Computed values

1. Ir-Cu-Al compound Ir2CuAl4 (R-3m, no. 166): r2SCAN unit cell volume (hexagonal axes, 21 atoms) 306.8 Å³, volume per atom 14.61 Å³
2. Hg2TeSe (P-4m2): PET-OMAD-S (machine-learned potential) unit cell volume 126.9 Å³, number of formula units Z 1
3. elpasolite Rb2KScF6: r2SCAN unit cell volume (Z = 4) 734.0 Å³
4. Ta2VCoB4 (Amm2): r2SCAN unit cell volume 159.8 Å³, number of atoms in the cell 16
5. Ce2UO5 (cerium uranium oxide) (R-3m, no. 166): r2SCAN+U unit cell volume (hexagonal axes, Z = 3) 361.4 Å³, volume per atom 15.06 Å³
6. Cs4TeSSe4 (Cm, no. 8): r2SCAN unit cell volume 794.7 Å³, number of formula units Z 2
7. InMo(PO4)3 (R-3, no. 148): r2SCAN unit cell volume (hexagonal axes) 1438 Å³, number of formula units Z 6, volume per atom 14.10 Å³
8. SrCu(CO3)2 (P-1, no. 2): r2SCAN unit cell volume (Z = 1) 118.5 Å³, volume per atom 11.85 Å³
9. Rh-Sn compound Rh3Sn (Pm-3m, no. 221): r2SCAN unit cell volume (4 atoms) 60.40 Å³
10. ordered Sc0.5Al0.5N (C2/m, no. 12): PET-OMAD-S (machine-learned potential) unit cell volume 183.2 Å³, number of atoms in the cell 16
11. Lu2Te3 (lutetium telluride) (Fddd, no. 70): r2SCAN+rVV10 unit cell volume 2601 Å³, number of formula units Z 16
12. Sr-Au compound SrAu2 (P6/mmm, no. 191): r2SCAN unit cell volume (3 atoms) 76.61 Å³
13. Hf-Zr-Ni compound HfZrNi4 (F-43m, no. 216): r2SCAN unit cell volume 327.0 Å³, number of formula units Z 4, volume per atom 13.63 Å³
14. SnTi3C2Ge2 (Pmm2, no. 25): HSE06 unit cell volume (8 atoms) 145.5 Å³
15. Ca6Mg5Al (Immm): PET-MAD-S 1.6 (machine-learned potential) unit cell volume 731.9 Å³, number of formula units Z 2, volume per atom 30.50 Å³
16. HfGeSi2O8 (P3, no. 143): PBEsol unit cell volume (Z = 1) 224.9 Å³